First-principles data

We ran r²SCAN+rVV10 on Mg2Ga2Te2S3 in P-3m1, #164 and found that its electron affinity EEA of the free-standing monolayer is 3.28 eV, its layer thickness d (between outermost atomic centres) is 12.41 Å, its monolayer strain on release from the crystal is 0.0 %, its bulk layer spacing d is 16.01 Å and its shortest interatomic distance between layers is 4.25 Å.